r2SCAN meta-GGA predicts that CuTiP amorphous alloy (atomic ratio Cu:Ti:P = 64:13:23) (remark: a learned potential made the glass; the alloy has partly unmixed) has a 300 K resistivity by the Kubo-Greenwood (KG) method of 211 μΩ·cm.

r2SCAN meta-GGA predicts that ZrCuAlNi amorphous alloy (atomic ratio Zr:Cu:Al:Ni = 55:30:10:5) (remark: a learned potential made the glass) has a 300 K resistivity by the Kubo-Greenwood (KG) method of 175 μΩ·cm.